First-principles data

compound; space group; functional; result
CLa₃Te; No. 62; r2SCAN+rVV10; "normalized first moment of the occupied Te 5s projected density of states about EF -12.07 eV; Te 5p orbital occupancy per atom 4.4; normalized first moment of the occupied Te 5p projected density of states about EF -3.90 eV"
In₅Te₆ (indium telluride); No. 12; r2SCAN+rVV10; normalized first moment of the occupied Te 5p projected density of states about EF -2.98 eV
La4AsPTe2; P2/m; r2SCAN+rVV10; normalized first moment of the occupied Te 5p projected density of states about EF -3.57 eV
As₃SnTe₄Y₈; No. 166; r2SCAN+rVV10; normalized first moment of the occupied Te 5p projected density of states about EF -4.16 eV
La₈P₃STe₃; No. 166; r2SCAN+rVV10; "normalized first moment of the occupied Te 5s projected density of states about EF -11.82 eV; Te 5p orbital occupancy per atom 4.4; normalized first moment of the occupied Te 5p projected density of states about EF -3.53 eV; S 3p orbital occupancy per atom 4.5; normalized first moment of the occupied S 3p projected density of states about EF -4.47 eV"
InRh₃Te₅ (indium rhodium telluride); No. 10; r²SCAN; "normalized first moment of the occupied Te 5s projected density of states about EF -12.26 eV; Te 5p orbital occupancy per atom 4.0; normalized first moment of the occupied Te 5p projected density of states about EF -4.11 eV"
GePS₂Y₄; No. 10; r²SCAN; "normalized first moment of the occupied P 3p projected density of states about EF -3.19 eV; S 3p orbital occupancy per atom 4.7; normalized first moment of the occupied S 3p projected density of states about EF -4.96 eV"
GeLa₂S; No. 141; r2SCAN+rVV10; "normalized first moment of the occupied Ge 4p projected density of states about EF -1.06 eV; S 3p orbital occupancy per atom 4.6; normalized first moment of the occupied S 3p projected density of states about EF -3.73 eV"